DFT results

We ran PBEsol+DMFT on WMo3C4 [P-6m2] and found that its Sommerfeld coefficient is 3.912 mJ/(mol K²).

We ran r²SCAN on BaSrAg2Te2F2 [P4mm] and found that its vibrational contribution to the entropy at 50 K is 64.8 J/(mol K), its vibrational contribution to the entropy at 100 K is 152.0 J/(mol K), its vibrational contribution to the entropy at 200 K is 270.4 J/(mol K), its vibrational contribution to the entropy at 298 K is 345.6 J/(mol K), its vibrational contribution to the entropy at 600 K is 482.4 J/(mol K) and its vibrational contribution to the entropy at 1000 K is 584.0 J/(mol K).

When Zr5InPb3 [P63/mcm] is calculated with r²SCAN, the vibrational contribution to the entropy at 50 K is 46.8 J/(mol K), the vibrational contribution to the entropy at 100 K is 137.7 J/(mol K), the vibrational contribution to the entropy at 200 K is 270.0 J/(mol K), the vibrational contribution to the entropy at 298 K is 355.5 J/(mol K), the vibrational contribution to the entropy at 600 K is 509.4 J/(mol K) and the vibrational contribution to the entropy at 1000 K is 622.8 J/(mol K).

When Ca2Ag [Pnma] is calculated with r²SCAN, the formation energy relative to the convex hull is 30 meV per atom, the cohesive energy Ec is 2.55 eV per atom, the total density of states (TDOS) at EF is 0.69 per eV per atom, the γ_bare is 4.86 mJ/(mol K²) and the density is 3.14 g/cm³.

When KFeTiSe3 [P21/m] is calculated with r²SCAN, the formation energy relative to the convex hull is 18 meV per atom, the cohesive energy Ec is 4.09 eV per atom, the total density of states (TDOS) at EF is 0.26 per eV per atom, the γ_bare is 3.72 mJ/(mol K²) and the density is 4.38 g/cm³.

We ran r²SCAN on Ni3Sb2Se2 [C2/m] and found that its formation energy relative to the convex hull is 46 meV per atom, its cohesive energy Ec is 3.71 eV per atom, its total density of states (TDOS) at EF is 0.60 per eV per atom, its γ_bare is 9.87 mJ/(mol K²), its density is 7.66 g/cm³ and its formation energy E_f calculated with spin–orbit coupling (SOC) is -0.260 eV per atom.

When Ca3Cu8Ga3 [C2/m] is calculated with r²SCAN, the formation energy relative to the convex hull is 53 meV per atom, the cohesive energy Ec is 3.50 eV per atom, the total density of states (TDOS) at EF is 0.41 per eV per atom, the γ_bare is 13.6 mJ/(mol K²) and the density is 6.05 g/cm³.

We ran PBEsol+DMFT on Ti3Te2 [I4/mmm] and found that its Sommerfeld coefficient is 10.750 mJ/(mol K²).

When YMnVSi2 [I-4m2] is calculated with PBEsol+DMFT, the Sommerfeld coefficient is 15.390 mJ/(mol K²).

When AuSiNS [Pccn] is calculated with PET-MAD, harmonic, on a structure that the potential relaxed and DFT didn't, the MLIP ratio of the top to the bottom of the first phonon gap (1 if gapless) is 1.04, the MLIP zero-point energy E_ZPE is 69.6 meV per atom and the vibrational entropy at 298 K from a machine-learning potential is 94.4 J/(mol K).

When Sr2Ca2SbAsO [I4mm] is calculated with r²SCAN+rVV10, the vibrational contribution to the entropy at 50 K is 27.3 J/(mol K), the vibrational contribution to the entropy at 100 K is 86.8 J/(mol K), the vibrational contribution to the entropy at 200 K is 179.9 J/(mol K), the vibrational contribution to the entropy at 298 K is 243.6 J/(mol K), the vibrational contribution to the entropy at 600 K is 361.2 J/(mol K) and the vibrational contribution to the entropy at 1000 K is 449.4 J/(mol K).

When BaHf(BO3)2 [R-3c] is calculated with r²SCAN, harmonic, the r2SCAN first phonon gap ω_top/ω_bottom (no gap = 1) is 1.05, the r2SCAN zero-point vibrational energy is 92.3 meV per atom and the S_vib(298 K, r2SCAN) is 193 J/(mol K).

When ScRu6Al5 [Immm] is calculated with r²SCAN, the formation energy relative to the convex hull is 5 meV per atom, the cohesive energy Ec is 5.66 eV per atom, the total density of states (TDOS) at EF is 0.88 per eV per atom, the γ_bare is 24.8 mJ/(mol K²) and the density is 7.89 g/cm³.

When Mo2Ni [I4/mmm] is calculated with r²SCAN, the formation energy relative to the convex hull is 105 meV per atom, the cohesive energy Ec is 5.22 eV per atom, the total density of states (TDOS) at EF is 0.79 per eV per atom, the γ_bare is 5.61 mJ/(mol K²) and the density is 10.01 g/cm³.

We ran r²SCAN on YPt5Si [P4/mmm] and found that its formation energy relative to the convex hull is 0.0 meV per atom, its cohesive energy Ec is 6.29 eV per atom, its total density of states (TDOS) at EF is 0.22 per eV per atom, its γ_bare is 3.64 mJ/(mol K²), its density is 15.74 g/cm³ and its formation energy E_f calculated with spin–orbit coupling (SOC) is -0.932 eV per atom.

We ran r²SCAN on Zr5Ga [P4/mmm] and found that its formation energy relative to the convex hull is 115 meV per atom, its cohesive energy Ec is 5.36 eV per atom, its total density of states (TDOS) at EF is 1.13 per eV per atom, its γ_bare is 16.02 mJ/(mol K²) and its density is 6.65 g/cm³.